r2SCAN+rVV10 gives monoclinic AgZnInTe3 (space group Cm) a highest vibration at Γ, without the longitudinal shift of 189 cm⁻¹, a frequency of the strongest infrared line of 172 cm⁻¹, a share of the strongest infrared line in the strength of all of 22 %, a strength of the strongest infrared line of 157 km/mol per formula unit and a strength per volume of all the infrared lines of 3.73 km/mol per Å³. DFT-r2SCAN gives Tb4C2N (space group R-3m) a highest vibration at Γ, without the longitudinal shift of 548 cm⁻¹, a lowest optical vibration of 51 cm⁻¹ and a root-mean-square frequency of the vibrations of 274 cm⁻¹.